Zn3Te2Se (Cc), n-type carriers
functional: HSE06 + spin-orbit coupling
highest power factor normalised by the relaxation time at 600 K with a Seebeck coefficient of magnitude no less than 100 microvolts per K: 3.8 ×10¹⁰ W/(m K² s)